First-principles data

YbSiN2 (P21/c)
functional: G₀W₀@r2SCAN
minimum over k of Ec(k) − Ev(k) in r2SCAN-based G0W0: 0.78 eV

TaPdBaKO6 (No. 216), (211) facet
functional: r2SCAN+rVV10
remark: may be polar
surface energy: 1.6 J/m²

Al3Ni2La2 (No. 12)
functional: r²SCAN
mean Bader effective charge QB of La: 1.17 e
mean Bader effective charge QB of Ni: -2.22 e
mean Bader effective charge QB of Al: 0.70 e

Ni5GeSe2 (I4/mmm)
functional: r²SCAN
Neel temperature: 96 K
magnon bandwidth: 358 meV

PdLaSrGe2 (No. 12)
functional: r²SCAN
Ge 4s PDOS per atom integrated over occupied states: 1.5
normalized first moment of the occupied Ge 4s projected density of states about EF: -8.20 eV
Ge 4p PDOS per atom integrated over occupied states: 3.2
normalized first moment of the occupied Ge 4p projected density of states about EF: -1.97 eV

Zr6FeSe2 (Pnnm)
functional: r²SCAN
DOS at the Fermi level: 0.69 per eV per atom

zinc-blende CdTe, diffusion of interstitial Ca, +2 charge state
functional: RPA+ on HSE06's orbitals
remark: this method missed its lab check
migration energy for three-dimensional diffusion: 1.08 eV

C20H24Cl4N6Zn2 (No. 2)
functional: HSE06
calculated band gap: 3.8 eV

Ca2RuZn2 (Immm)
functional: r²SCAN
width of the photon-energy range with hyperbolic dispersion: 0.45 eV
mean imaginary part of the interband dielectric function from 800 to 2500 nm: 20

PbTe(100)/CdTe(100) stack
functional: r2SCAN+rVV10 with HSE06 band edges
valence band offset ΔEv (positive if lower in CdTe): 0.0806 eV
conduction band offset ΔEc (positive if lower in CdTe): -0.825 eV
measured: the interface of PbTe with CdTe: valence band offset 0.135 eV (in size, (111) face, PbTe on CdTe(111)B, photoemission), conduction band offset 1.145 eV (in size, (111) face, PbTe on CdTe(111)B, photoemission)

CaYCuAs2 (P63mc)
functional: r²SCAN
DOS at the Fermi level: 0.020 per eV per atom

RbMg2Cd2Sb3 (Pmmm)
functional: HSE06
calculated Eg^dir: 0.80 eV
calculated band gap with SOC: 0.61 eV
calculated smallest direct gap including spin–orbit coupling (SOC): 0.61 eV

V2TiO4 (No. 227)
functional: r2SCAN+U
MFP above which phonons contribute half of κL at 300 K from the Boltzmann transport equation with r²SCAN+U: 90.4 nm
relative weight of four-phonon processes in the scattering of heat-conducting phonons at 300 K (r2SCAN+U Boltzmann transport): 7.0 %
fraction of bulk lattice thermal conductivity retained at a grain size of 50 nm (300 K, r2SCAN+U): 39.5 %

Ga3IrSr (No. 63)
functional: r²SCAN
maximum ρλ over the transport axes: 24.6 ×10⁻¹⁶ Ω m²

InAg8Cu2 (No. 12)
functional: r²SCAN
Drude plasma energy ħΩ_p: 7.52 eV
√⟨v_F²⟩: 11.5 ×10⁵ m/s
figure of merit ρ0λ: 10.4 ×10⁻¹⁶ Ω m²
lowest Drude plasma frequency: 7.21 eV
highest plasma frequency ωp in any direction: 7.70 eV
product of resistivity and electron mean free path along the most favourable axis: 10.0 ×10⁻¹⁶ Ω m²

chalcopyrite MgSiAs2, 3d5/2 core orbital of arsenic
functional: HSE06
VBM-referenced binding energy (BE): 39.68 eV

Cd2GeSiP4 (I-4)
functional: r²SCAN
electron polaron coupling constant α: 0.195
polaron binding energy for electrons: 7.7 meV
m*_pol (electron): 0.28 m_0
Fröhlich α (holes): 0.216
polaronic binding energy of a hole: 8.5 meV
hole polaron effective mass: 0.32 m_0

stannite Cu2HgSiTe4 (I-42m), holes
functional: r2SCAN + spin-orbit coupling
remark: The undoped crystal's own electrons and holes change the coefficient by 10 μV/K or more up to 10¹⁸ per cm³ at 300 K, up to 10¹⁹ at 600 K and up to 10²⁰ at 900 K, and the second set's often at heavier doping and lower temperature too. Those values, of which some even have their sign reversed, hang on the gap, and on giving electrons and holes the same relaxation time. r2SCAN usually makes a gap too narrow. HSE06 gives these bands a gap of 0.65 eV
S at carrier concentration 1e+18 cm⁻³ and T = 300 K: 256 μV/K
S at carrier concentration 1e+19 cm⁻³ and T = 300 K: 236 μV/K
S at carrier concentration 1e+20 cm⁻³ and T = 300 K: 89 μV/K
S at carrier concentration 1e+21 cm⁻³ and T = 300 K: 34 μV/K

Al3InAs3Sb (No. 8), (010) facet, t_film = 8.3 Å
functional: PET-MAD-S 1.6+D3(BJ) (machine-learned potential)
surface energy: 0.8 J/m²

TiNb(PO4)3 (R3c), holes
functional: r2SCAN + spin-orbit coupling
remark: The holes are so heavy that they may hop rather than move in bands, which the calculation assumes
S at carrier concentration 1e+18 cm⁻³ and T = 900 K: 829 μV/K
S at carrier concentration 1e+19 cm⁻³ and T = 900 K: 630 μV/K
S at carrier concentration 1e+20 cm⁻³ and T = 900 K: 432 μV/K
S at carrier concentration 1e+21 cm⁻³ and T = 900 K: 235 μV/K

hexagonal-diamond Ge
functional: B1WC
calculated smallest valence-to-conduction band gap at the same k-point: 0.524 eV

InZnAgSe3 (No. 8)
functional: a photovoltaic cell's simulation (drift-diffusion, with HSE06's gap and AMSET on r2SCAN's bands)
solar cell efficiency: 8.8 %
FF (solar illumination): 63 %
Jsc/Pin under sunlight: 425 mA/W
Voc (solar illumination): 0.33 V

Ga4Al2PAs5 (Pm), neutral Al vacancy (site 2 of 2), 24-atom cell, from the pure elements
functional: AM05
remark: doubtful: it includes the strain energy of another functional's geometry
defect formation enthalpy ΔHf: 3.5 eV

ordered YSn0.5Ge0.5 (No. 11)
functional: r²SCAN
second-order elastic constant C46: 20.2 GPa